Simulation summary

Crystal  Space group  Theory  Result
BaTeSe2  #10  r2SCAN+rVV10  mean Bader charge (Ba) 1.40 e; mean Bader charge (Te) 0.36 e; mean Bader charge (Se) -0.88 e
Cs2TlGa3F12  R-3m  r²SCAN  mean Bader charge (Cs) 0.95 e; mean Bader charge (Tl) 0.90 e; mean Bader charge (Ga) 2.20 e; mean Bader charge (F) -0.78 e
HfZrCuZn  F-43m  r²SCAN  mean Bader charge (Hf) 1.17 e; mean Bader charge (Zr) 1.20 e; mean Bader charge (Cu) -1.22 e; mean Bader charge (Zn) -1.15 e
Nb4Mo2Al3C3  C2/c  r²SCAN  mean Bader charge (Nb) 1.09 e; mean Bader charge (Mo) 0.25 e; mean Bader charge (Al) 0.07 e; mean Bader charge (C) -1.70 e
rutile-type ferrous fluoride  -  r2SCAN+U  mean Bader charge (Fe) 1.61 e; mean Bader charge (F) -0.80 e
Ir2FeCa2  #71  r²SCAN  mean Bader charge (Ca) 1.35 e; mean Bader charge (Fe) 0.17 e; mean Bader charge (Ir) -1.44 e
SnCaGe  #156  r²SCAN  mean Bader charge (Ca) 1.39 e; mean Bader charge (Sn) -0.37 e; mean Bader charge (Ge) -1.02 e
Ni12Sc2Si7  #147  r²SCAN  mean Bader charge (Sc) 1.61 e; mean Bader charge (Ni) -0.41 e; mean Bader charge (Si) 0.24 e
C12H11Cl2HgNOS  #2  r2SCAN+rVV10  mean Bader charge (N) -0.71 e; mean Bader charge (H) 0.08 e; mean Bader charge (Hg) 0.89 e; mean Bader charge (C) 0.03 e; mean Bader charge (O) -0.64 e; mean Bader charge (S) 0.20 e
Ba2ZrF8  Pnma  r²SCAN  mean Bader charge (Ba) 1.76 e; mean Bader charge (Zr) 2.86 e; mean Bader charge (F) -0.80 e
Zn3FeZr4  #123  r²SCAN  mean Bader charge (Zr) 1.16 e; mean Bader charge (Fe) -1.32 e; mean Bader charge (Zn) -1.10 e
Ag5CuY6  #71  r²SCAN  mean Bader charge (Y) 1.58 e; mean Bader charge (Cu) -1.55 e; mean Bader charge (Ag) -1.58 e
Ni8Ge2Si  Immm  r²SCAN  mean Bader charge (Ni) -0.08 e; mean Bader charge (Ge) 0.14 e; mean Bader charge (Si) 0.40 e
Ta2Ca3O8  #15  r²SCAN  mean Bader charge (Ca) 1.61 e; mean Bader charge (Ta) 2.98 e; mean Bader charge (O) -1.35 e
trititanium pentaoxide  #1  r2SCAN+U  mean Bader charge (Ti) 2.17 e; mean Bader charge (O) -1.30 e
Na3PuO4(OH)2  Fdd2  r2SCAN+U  mean Bader charge (Na) 0.89 e; mean Bader charge (Pu) 2.77 e; mean Bader charge (O) -1.10 e; mean Bader charge (H) 0.57 e
IrCo3  #47  r²SCAN  mean Bader charge (Co) 0.23 e; mean Bader charge (Ir) -0.68 e
Ba8AuN2  C2/c  r2SCAN+rVV10  mean Bader charge (Ba) 0.68 e; mean Bader charge (Au) -1.68 e; mean Bader charge (N) -1.86 e
Hf4PdZn  Cmmm  r²SCAN  mean Bader charge (Pd) -1.62 e; mean Bader charge (Zn) -0.95 e
CoMgLa2Sr  #123  r²SCAN  mean Bader charge (Sr) 0.92 e; mean Bader charge (La) 0.53 e; mean Bader charge (Mg) 0.67 e; mean Bader charge (Co) -2.58 e
KTlAg2I4  I222  r2SCAN+rVV10  mean Bader charge (K) 0.84 e; mean Bader charge (Tl) 0.62 e; mean Bader charge (Ag) 0.29 e; mean Bader charge (I) -0.51 e
Pu2MgCl6  #12  r2SCAN+rVV10  mean Bader charge (Mg) 1.74 e; mean Bader charge (Pu) 1.47 e; mean Bader charge (Cl) -0.78 e
YPm2Tl3Se6  #12  r2SCAN+rVV10  mean Bader charge (Tl) 0.57 e; mean Bader charge (Pm) 1.86 e; mean Bader charge (Y) 1.95 e; mean Bader charge (Se) -1.23 e
La3Cu2Zn9  Immm  r²SCAN  mean Bader charge (La) 1.36 e; mean Bader charge (Cu) -0.37 e; mean Bader charge (Zn) -0.37 e